crystal	symmetry	method	POP share of the total hole scattering rate at 600 K (pure crystal) [%]	p-type power factor anisotropy at 600 K (AMSET, best-axis peak over worst-axis value at the same doping)	maximum p-type power factor along the best axis at 600 K from AMSET [μW/(cm K²)]	p-type conductivity at p = 10¹⁹ cm⁻³ and 600 K (AMSET) [S/cm]	AMSET carrier mobility at a p-type doping level of 10¹⁹ cm⁻³ and T = 600 K [cm²/Vs]
LiZn2InTe4	I-42m	AMSET without the carriers' screening of phonons (r²SCAN's bands fitted to HSE06's, with spin-orbit coupling)	94	1.0	12.5	39	24